HSE06 hybrid DFT predicts that Al1 Ga4 N8 Sc1 Y2 (Amm2, #38) (uniaxial strain ε = -3% along [001]) has a longest distance from Sc to its first shell of neighbours of 2.098 Å.